Calculated properties

gallium chromium vanadium selenide GaCrV<sub>3</sub>Se<sub>8</sub> [R3m] / r2SCAN shifted to the HSE06 gap / refractive index at 589 nm (across c): 4.13 / refractive index at 589 nm (along c): 3.08
cesium cadmium scandium oxide CsCdScO<sub>3</sub> [Cmcm] / r2SCAN / field gradient Vzz (Sc): -1.26 ×10²¹ V/m² / field gradient's asymmetry (Sc): 0.65 / quadrupole coupling size (Sc): 6.71 MHz / highest NQR line (Sc): 1.37 MHz
V5W4Mn [P4/mmm] / r2SCAN / interband ε2 (3 eV): 21 / interband ε2 (5 eV): 19
CsPbAsS<sub>4</sub> [P2<sub>1</sub>] / r2SCAN+rVV10 / band centre from the valence band top (filled shells, As 4s): -12.90 eV / electrons per atom (filled shells, As 4p): 2.7 / electrons per atom (filled shells, S 3p): 4.7 / band centre from the valence band top (filled shells, S 3p): -1.85 eV
bismuth tungsten oxide Bi<sub>2</sub>WO<sub>6</sub> [Aea2], free holes / r2SCAN+SOC / Seebeck coefficient at 300 K (doping 1e+18 per cm³): 679 μV/K / Seebeck coefficient at 300 K (doping 1e+19 per cm³): 481 μV/K / Seebeck coefficient at 300 K (doping 1e+20 per cm³): 286 μV/K / Seebeck coefficient at 300 K (doping 1e+21 per cm³): 114 μV/K
Ti3Fe2Zn [P4/mmm] / r2SCAN / log moment slope with log volume: 3.23 / hydrostatic bulk modulus: 120 GPa
H3PO4 [P21/c] / HSEsol / lattice constant a: 5.864 Å / lattice constant b: 4.724 Å / lattice constant c: 11.981 Å / cell angle β: 97.20 degrees
francium lithium bismuth bromide Fr<sub>2</sub>LiBiBr<sub>6</sub> [Fm-3m] / r2SCAN+rVV10 shifted to the HSE06 gap / refractive index at long wavelengths: 2.01 / electronic permittivity: 4.04 / refractive index at 589 nm: 2.09 / Abbe number: 16 / onset of direct absorption at 1 per μm: 4.10 eV / calculated onset above band gap: 0.42 eV
La<sub>2</sub>CrPdAs<sub>2</sub>O<sub>2</sub> [P-4m2] / r2SCAN / quadrupole coupling size (Cr): 1.92 MHz / highest NQR line (Cr): 0.961 MHz / field gradient Vzz (As): 7.45 ×10²¹ V/m² / field gradient's asymmetry (As): 0.14 / quadrupole coupling size (As): 56.0 MHz / highest NQR line (As): 28.1 MHz
Nd<sub>2</sub>(HPO<sub>3</sub>)<sub>3</sub>·H<sub>2</sub>O [P2<sub>1</sub>/c] / r2SCAN / distance to the next valence band: 0.00 eV
CaAg<sub>2</sub>In<sub>2</sub> intermetallic [Fmmm], Ga replacing In (Ga<sub>In</sub>) (5-fold site), site fraction 1/12 / PBEsol / substitution energy: -0.17 eV
FrCuScF6 [Imma] / r2SCAN / electron effective mass: 18.00 m_e
TaTiW<sub>2</sub> intermetallic [P4/mmm] / PBEsol+DMFT / largest lasting moment of a d shell in the paramagnet: 0.136 μB / largest instantaneous moment of a d shell: 1.591 μB / mass enhancement of the quasiparticles: 1.043
R-3m B<sub>6</sub>O(0001) contacted by Pm-3m YMg(111) / r2SCAN+rVV10 with HSE06 band edges (remark: this method failed a lab check: a barrier's change between two metals on one substrate) / electron barrier: -0.254 eV / hole barrier: 3.06 eV
BaPt2Ga2 [P4/nmm], (100) surface, 6.7 Å film / PBEsol (remark: doubtful) / density of states within about 0.2 eV of the Fermi level: 0.415 states/eV per atom
rhombohedral double perovskite Ba<sub>2</sub>BiSbO<sub>6</sub>, neutral O monovacancy (V<sub>O</sub>), O-rich limit / r2SCAN / formation energy: 3.68 eV
calcium gold fluoride CaAu<sub>2</sub>F<sub>8</sub> [I422], free holes / r2SCAN+SOC / Seebeck coefficient at 600 K (doping 1e+18 per cm³): 844 μV/K / Seebeck coefficient at 600 K (doping 1e+19 per cm³): 646 μV/K / Seebeck coefficient at 600 K (doping 1e+20 per cm³): 448 μV/K / Seebeck coefficient at 600 K (doping 1e+21 per cm³): 251 μV/K
vanadium rhodium zinc germanide VRh<sub>4</sub>Zn<sub>2</sub>Ge [P4/mmm] / r2SCAN / states at the Fermi level: 0.28 per eV per atom
magnesium oxide MgO [Fm-3m], Al replacing Mg complexed with H in an interstitial position (Al<sub>Mg</sub>–H<sub>i</sub>) / HSE06 / net spin moment (charge +2): 0 μB / net spin moment (charge 0): 0 μB
In<sub>6</sub>W<sub>0.75</sub>Te<sub>0.25</sub>O<sub>12</sub> [R-3], configurationally random alloy / HSE06 / calculated band gap with spin-orbit coupling: 3.43 eV / calculated least direct gap: 3.57 eV / calculated gap bowing: 0.49 eV
Mg<sub>2</sub>AgAu<sub>2</sub> intermetallic [C2/m] / r2SCAN / states at Fermi level with spin-orbit coupling: 0.26 per eV per atom
Pm-3m TbHg(110) on P63mc ZnO(11-20) / r2SCAN+rVV10 (remark: this method failed a lab check: work of separation) / work of separation: 2.31 J/m²
Ca3Mn2Si4O14 [C2/c] / r2SCAN+U / shear modulus: 38.6 GPa / Young's modulus: 102 GPa / Poisson ratio: 0.33 / density: 3.46 g/cm³ / hydrostatic bulk modulus: 97.2 GPa / universal anisotropy index: 1.7
Mg<sub>14</sub>InBi intermetallic [P-6m2] / r2SCAN / electrons per atom (filled shells, Bi 6p): 4.6 / band centre from the Fermi level (filled shells, Bi 6p): -3.42 eV
Zr<sub>2</sub>Ru intermetallic [I4/mmm] / HSE06 / calculated band gap: 0.00 eV
SrSc2O4 [Pnma], interstitial Sc / r2SCAN with HSE06 band edges / zero phonon line (hole capture at charge +2): 3.70 eV / relaxation energy (hole capture at charge +2): 1.07 eV / mean phonon energy (hole capture at charge +2): 61 meV / lower bound on the Huang Rhys factor (hole capture at charge +2): 17.6 / emission peak if radiative (hole capture at charge +2): 2.63 eV
CuAg intermetallic [P6/mmm] / optB86b-vdW / density of states within about 0.2 eV of the Fermi level: 0.310 states/eV per atom
lead tin bromide PbSn<sub>3</sub>Br<sub>8</sub> [R-3m] / r2SCAN+rVV10 / distance to the next valence band: 0.06 eV
calcium bismuth tantalum oxide CaBiTaO<sub>5</sub> [Pbca] / HSE06 / calculated band gap: 4.37 eV
P4/mbm Nb<sub>3</sub>Si<sub>2</sub>(110)/I4mm Pb<sub>2</sub>ZrTiO<sub>6</sub>(100) [perovskite (110)] junction / r2SCAN+rVV10 (remark: this method failed a lab check: work of separation) / work of separation: 2.89 J/m²
spinel CuCr<sub>2</sub>Te<sub>4</sub> / r2SCAN+rVV10 (remark: metallic, and in good metals electrons carry most of the heat) / electronic thermal conductivity by Wiedemann Franz at 300 K (PBEsol): 12 W/(m K) / bulk over shear modulus: 2.87 / longitudinal sound speed: 3.83 km/s / transverse sound speed: 1.87 km/s / mean sound speed: 2.10 km/s / Debye temperature: 214 K / minimum lattice thermal conductivity: 0.50 W/(m K)
P-3m1 SnS<sub>2</sub>(0001)/Immm LiC(101) junction / r2SCAN+rVV10 / work of separation: 0.270 J/m² / shortest distance across: 2.66 Å / interface dipole: -0.0340 eV